Calculated properties

Task: estimate the DFT-HSE06 result for the (100) surface plane of cubic Sr4LiB3N6 (No. 229) (top layer a half layer of Sr, then N, from the bulk band edges) (remark: The ionisation energy lies outside the usual range, so it may be wrong).
Answer: E_vac − E_CBM -1.20 eV

Q: What does PBEsol+DMFT give for tetragonal TaCrSr2O6 (No. 87) (remark: not the ground state)?
A: The largest screened d-shell local moment in the paramagnetic phase is 2.891 Bohr magnetons and the largest instantaneous d-shell moment m_inst is 3.041 Bohr magnetons.

Task: estimate the DFT-HSE06 result for Ag on In's site in Ag2InGaO4 (P-3m1).
Answer: (+/0) level relative to the valence band maximum 0.09 eV, (+/0) level's depth below the conduction band minimum 1.66 eV, (0/-) level relative to the valence band maximum 1.22 eV and (0/-) level's depth below the conduction band minimum 0.53 eV

Q: What does DFT-r2SCAN give for a random solid solution of Ba2YRu0.25Ir0.75O6 (No. 225)?
A: The cell volume per atom is 14.6 Å³ per atom.